Simulation summary

According to r2SCAN, PdLiF₆ (R3̄, No. 148) has an energy above the convex hull of 0.0 meV/atom, an energy of cohesion of 3.10 eV per atom, a density of states at the Fermi level of 0.63 per eV per atom, a bare Sommerfeld coefficient of 11.84 mJ/(mol K²) and a density ρ of 4.07 g cm⁻³.